Computed values

Calculations on mobile electrons in AgMgInF6 (P42nm) with r2SCAN with spin–orbit coupling yield a 300 K Seebeck coefficient when doped to 1e+18 carriers per cubic centimeter of -410 μV K⁻¹, a 300 K Seebeck coefficient when doped to 1e+19 carriers per cubic centimeter of -218 μV K⁻¹ and a 300 K Seebeck coefficient when doped to 1e+20 carriers per cubic centimeter of -71 μV K⁻¹. With r2SCAN+rVV10, we obtain for tetragonal Ba2ZrO4(001) with an orthorhombic MoO3(100) overlayer a work of separation (WoS) of 0.581 J m-2, a shortest film–substrate distance of 2.69 Å and an interface dipole (ID) of 3.06 eV. Calculations on electrons in La4Bi2O9 (P1) with r2SCAN with spin–orbit coupling yield a 600 K Seebeck coefficient when doped to 1e+18 carriers per cubic centimeter of -654 μV K⁻¹, a 600 K Seebeck coefficient when doped to 1e+19 carriers per cubic centimeter of -457 μV K⁻¹, a 600 K Seebeck coefficient when doped to 1e+20 carriers per cubic centimeter of -263 μV K⁻¹ and a 600 K Seebeck coefficient when doped to 1e+21 carriers per cubic centimeter of -93 μV K⁻¹. With r2SCAN with HSE06 band edges, we obtain for a S-on-Zn antisite in MgZn3S4 (P-43m) a trap level E_t − E_v (-1/-2) of 2.44 eV and a trap depth E_c − E_t (-1/-2) of 1.13 eV.